Task: estimate the hybrid DFT (HSE06) result for S at the O position (S_O) (site 1 of 6) in monoclinic La₃LuO₆ (lanthanum lutetium oxide) [Pm] (site fraction 1/18) (remark: doubtful: two programs disagree under PBEsol).
Answer: atomic volume change ΔΩ/Ω0 6.214 %